First-principles data

| crystal | space group | theory | ⟨V_Bader⟩(Si) [Å³] | ⟨V_Bader⟩(O) [Å³] |
|---|---|---|---|---|
| silica (SiO2) | Ibam | DFT (r2SCAN) | 2.7 | 18.0 |